Simulation summary

crystal & space group & system & method & result \\
\hline
trigonal PdBiTeO$_{6}$ & No. 163 & - & r²SCAN shifted to the HSE06 gap & calculated absorption onset energy minus bandgap 0.22 eV; absorption threshold for vertical transitions at α = 10 μm⁻¹ 2.00 eV; absorption coefficient at 589 nm from direct transitions 39 per μm; ideal solar cell efficiency for a 0.5 μm thick absorber with direct absorption only 20.9 % \\
Cu2HgSiS4 & I-42m & (100) surface, 10.8 Å film & PBEsol & specific surface energy 0.76 J/m^2 \\